Calculated properties

LaYH₆O₆ (P-6, No. 174)
functional: DFT (PBE)
cell volume (Z = 1): 135.7 Å³
volume per atom: 9.695 Å³

TlAgTe₂ (P4/nmm, No. 129)
functional: r2SCAN+rVV10
conventional cell volume (8 atoms): 235.0 Å³
volume per atom: 29.37 Å³

Nb5Pt (Cmmm)
functional: r2SCAN meta-GGA
unit cell volume: 208.9 Å³
number of atoms in the cell: 12

Zn₂SeTe (P3m1, No. 156)
functional: RPBE
unit-cell volume (4 atoms): 110.1 Å³

Ga₃Al₂BN₆ (P3m1, No. 156)
functional: PET-MAD-S 1.6 (machine-learned potential)
cell volume V (12 atoms): 122.1 Å³
volume per atom: 10.17 Å³

Sr₃NiBi₂O₉ (P-3m1, No. 164)
functional: r2SCAN meta-GGA
unit cell volume (15 atoms): 205.9 Å³

TaMoCo₆ (P-6m2, No. 187)
functional: PET-OMat-S (machine-learned potential)
cell volume V: 93.84 Å³
number of atoms in the cell: 8

AgScO₂ (P4/mmm, No. 123)
functional: r2SCAN+D3(BJ)
cell volume V (4 atoms): 55.50 Å³

Pd₂AgAuSb₈ (I4/mmm, No. 139)
functional: SevenNet-l3i5 (machine-learned potential)
cell volume (Z = 2): 611.5 Å³

Sc₄Bi₂SeS (I-4m2, No. 119)
functional: DFT (PBEsol)
unit-cell volume: 359.3 Å³
number of formula units Z: 2
volume per atom: 22.46 Å³

sodium yttrium sulfide (NaYS₂) (R-3m, No. 166)
functional: DFT (PBEsol)
volume of the conventional unit cell (hexagonal axes, Z = 3): 265.0 Å³

gold monosulfide (AuS) (Cccm, No. 66)
functional: r2SCAN meta-GGA
volume of the unit cell: 470.2 Å³
number of atoms in the cell: 16
volume per atom: 29.39 Å³

SnWO₅ (I4mm, No. 107)
functional: SCAN
volume of the conventional unit cell: 258.0 Å³
number of formula units Z: 2
volume per atom: 18.43 Å³

double perovskite strontium aluminum tantalate
functional: r2SCAN meta-GGA
volume of the unit cell: 472.0 Å³
number of atoms in the cell: 40
volume per atom: 11.80 Å³

Nb₅Cr (P4/mmm, No. 123)
functional: SCAN+rVV10
unit cell volume (Z = 1): 99.96 Å³
volume per atom: 16.66 Å³

Zn2SSe (R3m)
functional: DFT (PBE)
cell volume V (hexagonal axes): 261.2 Å³
number of formula units Z: 3

Ca2Zn2As2Te (R-3m)
functional: HSE06+D3
cell volume (hexagonal axes): 477.3 Å³
number of formula units Z: 3

La6CoHg22 (Fm-3m)
functional: DFT (PBE)
cell volume V: 3126 Å³
number of atoms in the cell: 116

Ba₂LuAsO₆ (Fm-3m, No. 225)
functional: DFT (PBEsol)
cell volume V (40 atoms): 533.7 Å³
volume per atom: 13.34 Å³

In₆P₄SbAs (Cm, No. 8)
functional: DFT (PBEsol)
cell volume V: 653.6 Å³
number of atoms in the cell: 24
volume per atom: 27.23 Å³

AlW₂O₆ (P4₂/mnm, No. 136)
functional: r2SCAN meta-GGA
cell volume (18 atoms): 184.7 Å³
volume per atom: 10.26 Å³

ScAu (P4/nmm, No. 129)
functional: MACE-MPA-0 (machine-learned potential)
unit cell volume: 82.03 Å³
number of atoms in the cell: 4
volume per atom: 20.51 Å³

La₃As₅O₁₂ (R3, No. 146)
functional: HSE06 hybrid DFT
unit-cell volume (hexagonal axes, 120 atoms): 2008 Å³

Sn11As4 (F-43m)
functional: r2SCAN+rVV10
unit cell volume: 1960 Å³
number of atoms in the cell: 60